Computed values

[the study of a defect in DD-RSH-CAM (with r²SCAN's lattice and size correction)] monoclinic calcium aluminum oxide Ca11Al14O32 in C2, gold substitutional on aluminum: donor level below the CBM (DD-RSH-CAM) = 4.61 eV, DD-RSH-CAM acceptor transition level of the defect relative to the valence band maximum = 5.15 eV, DD-RSH-CAM energy separation between the deepest defect level and the nearer of the VBM and CBM = 2.87 eV
[the study of a defect in DD-RSH-CAM (with r²SCAN+rVV10's lattice and size correction)] rhombohedral ordered Hg0.5Zn0.5O in R-3m, oxygen vacancy: donor level below the CBM (DD-RSH-CAM) = 1.47 eV, DD-RSH-CAM energy separation between the deepest anion vacancy level and the nearer band edge = 1.47 eV